Compound & Symmetry & Theory & Remark & Excess enthalpy over a mechanical mixture of I4/m Hf5BN4 and I4/m Zr5BN4 [meV per atom] \\
\hline
Hf2Zr3BN4 & C2/m & AM05 & doubtful: it includes the strain energy of another functional's geometry & -0.241 \\